| Crystal | Space group | System | Method | Remark | Result | measured |
|---|---|---|---|---|---|---|
| triclinic AlInCu2Se2S2 | P1 | n-type conduction | r2SCAN+SOC | The undoped crystal's own electrons and holes change the coefficient by 10 μV/K or more up to 10¹⁸ per cm³ at 900 K, and the second set's often at heavier doping and lower temperature too. Those values hang on the gap, and on giving electrons and holes the same relaxation time. r2SCAN usually makes a gap too narrow. HSE06 gives these bands a gap of 1.71 eV | Seebeck coefficient (1e+18 cm⁻³ doping, 900 K) -403 uV/K; Seebeck coefficient (1e+19 cm⁻³ doping, 900 K) -225 uV/K; Seebeck coefficient (1e+20 cm⁻³ doping, 900 K) -89 uV/K | - |
| tetragonal Cr2ErSi2 | I4/mmm | - | r2SCAN | - | unscreened Drude plasma frequency ħω_p 3.11 eV; lowest of the three principal unscreened plasma energies 2.66 eV; lowest-energy plasmon 17.66 eV; fraction of incident sunlight absorbed by an opaque specimen 51 %; visible light transmission (VLT) through a 10 nm film 24 %; hyperbolic bandwidth 0.00 eV | - |
| tetragonal In5AgCa2 | I4/mmm | - | r2SCAN | - | average volume per atom 24.7 Å³ per atom | - |
| CaYGa2 | P4/mmm | - | r2SCAN | - | Drude plasma energy ħΩ_p 4.99 eV; rms Fermi velocity ⟨v_F²⟩^(1/2) 6.83 ×10⁵ m/s; ρ·λ 15.1 ×10⁻¹⁶ Ω m²; lowest free-carrier plasma energy 4.79 eV; ħω_p (max) 5.36 eV; ρλ product along the best axis 12.6 ×10⁻¹⁶ Ω m² | - |
| rhombohedral K2PbO6H6 | R-3 | V_O | HSE06 | further charges may be stable | trap level Et − Ev (2+/+) 2.34 eV; trap depth Ec − Et (2+/+) 1.45 eV; trap level Et − Ev (+/0) 3.42 eV; donor ionization energy (+/0) 0.38 eV | - |
| monoclinic CrMnLaCaO6 | Pc | - | r2SCAN+U and HSE06 | signs depend on the cell's orientation | piezoelectric polarisation per unit strain, e31 -0.02 C/m2; piezoelectric polarisation per unit strain, e32 0.04 C/m2; piezoelectric polarisation per unit strain, e33 0.04 C/m2; piezoelectric polarisation per unit strain, e35 -0.06 C/m2 | - |
| rhombohedral RhAgS2 | R-3m | - | r2SCAN-L | - | CBM effective mass 0.30 m0 | - |
| SrCaMg2In4 | R-3m | - | r2SCAN | - | maximum ρλ over the transport axes 24.8 ×10⁻¹⁶ Ω m² | - |
| tetragonal InLa5Te8 | I-4 | - | r2SCAN and r2SCAN+rVV10 | - | electronic dielectric constant 11.6; vibrational part of the static dielectric constant 12.8; optical index n 3.41; linear birefringence 0.090; electronic zero-frequency reflectivity R(0) 0.299; αel 85.1 Å³ per formula unit | - |
| zinc-blende AlAs | F-43m | at 300 K | r2SCAN | - | cubic force at classical thermal amplitudes (% of harmonic) 16; percentage contribution of four-phonon processes to the scattering of heat-carrying phonons 18; wave-like tunneling share of κL in percent 0.00 | - |
| amorphous Ni46Co38B16 | - | - | r2SCAN | a learned potential made the glass; this method failed its lab check | κph at 300 K 0.99 W m-1 K-1 | - |
| trigonal Mg5BaP4 | P-3m1 | - | LDA | - | reciprocal of the direction-averaged inverse hole effective mass 0.279 m0 | - |
| Th3P4-type Hf3N4 | - | - | rev-vdW-DF2 | - | bulk elastic modulus 246 GPa | bulk modulus 250 GPa (cubic Th3P4 type, approximate, preliminary, pressure derivative fixed at 4) |
| tetragonal ZrCeGe2O8 | I-4m2 | - | r2SCAN | - | principal component of the electric field gradient at the cerium site 13.3 ×10²¹ V/m²; Ce-site field-gradient asymmetry parameter 0.00; principal component of the electric field gradient at the zirconium site 2.91 ×10²¹ V/m²; Zr-site field-gradient asymmetry parameter 0.00; modulus of the zirconium nuclear quadrupole coupling e²Qq/h 12.4 MHz; highest Zr NQR frequency 3.72 MHz | - |
| orthorhombic Ru7TiO16 | Immm | - | r2SCAN | - | ΔEf -1.44 eV/atom | - |
| orthorhombic La2SbO5 | Immm | - | r2SCAN+rVV10 | - | ρ_calc 6.32 g/cm^3; E_hull (compound itself excluded from the hull) 235 meV per atom; cohesive energy of the solid 6.01 eV/atom; electronic density of states at the Fermi level N(EF) 0.08 per eV per atom | - |